## hexagonal CaGaAsO (P6<sub>3</sub>mc, No. 186)
r2SCAN meta-GGA results
V/N: 18.9 Å³ per atom

## cubic ScZrNi<sub>2</sub> (Fm-3m, No. 225)
SevenNet-l3i5 (machine-learned potential) results
V/N: 16.4 Å³ per atom